Formula & Symmetry & Theory & La 5d PDOS at E$_F$ (states/eV/La atom) & La 4f PDOS at E$_F$ (states/eV/La atom) & Ir 5d PDOS at E$_F$ (states/eV/Ir atom) & Zn 3d PDOS at E$_F$ (states/eV/Zn atom) & P 3p PDOS at E$_F$ (states/eV/P atom) \\
\hline
La2Ir4ZnP3 & P-4m2 & r2SCAN meta-GGA & 0.57 & 0.095 & 0.34 & 0.017 & 0.22 \\